DFT results

Crystal & Space group & Method & Remark & Net moment [μB/formula unit] \\
\hline
blossite (V$_{2}$Cu$_{2}$O$_{7}$) & - & r2SCAN+D3(BJ) & not the ground state & 2.00 \\
Cr$_{2}$La$_{2}$O$_{5}$N & No. 1 & r2SCAN+rVV10 & - & 2.0 \\
Nb4MnC2S4 & P2/m & WC & other calculations of this phase find no net moment & 1.85 \\
Cd$_{3}$Ir$_{2}$Fe & No. 123 & HSE06 & not the ground state & 3.45 \\
GaCd$_{2}$CuSe$_{4}$ & No. 121 & r2SCAN & - & 0.00 \\
PdLiRb$_{2}$F$_{6}$ & No. 139 & r2SCAN & - & 0.00 \\
SnAuP & No. 9 & r2SCAN & - & 0.00 \\
RhFe$_{2}$V & No. 166 & PBE & another spin order may be lower & 1.45 \\
CsSbCO$_{3}$F$_{2}$ & No. 4 & r2SCAN & - & 0.00 \\
CsZr5As3 & Cmcm & r2SCAN & - & 0.16 \\
Cu$_{2}$CaO$_{3}$ & No. 65 & r2SCAN & - & 0.00 \\
FeGe$_{2}$TaO$_{6}$ & No. 225 & r2SCAN & another spin order may be lower & 2.46 \\